Calculated properties

compound; space group; system; functional; result
potassium cobalt molybdenum chloride (KCoMoCl₆); C2, #5; -; r2SCAN+U+rVV10 shifted to the HSE06 gap; "refractive index at long wavelengths 1.80; electronic permittivity 3.25; refractive index at 589 nm 1.84; birefringence at long wavelengths 0.039; birefringence at 589 nm 0.047; Abbe number 27"
ordered Mg₀.₈Hg₀.₂O; I4/m, #87; -; GGA-PBEsol; "long-wavelength refractive index (mean over directions) 2.154; birefringence (extraordinary less ordinary index) 0.238"
ordered Ba₀.₅Ca₀.₅Te₂; P4/nbm, #125; valence-band holes; HSE06+SOC; "highest power factor over relaxation time (300 K) 3.8 ×10¹⁰ W/(m K² s); highest power factor over relaxation time (600 K) 10 ×10¹⁰ W/(m K² s); highest power factor over relaxation time (900 K) 17 ×10¹⁰ W/(m K² s)"
Mg2Rh5ZnB2; P4/mbm; -; r²SCAN; "shear modulus 92.3 GPa; Young's modulus 238 GPa; Poisson ratio 0.29; density 8.53 g/cm³; hydrostatic bulk modulus 190 GPa; universal anisotropy index 0.13"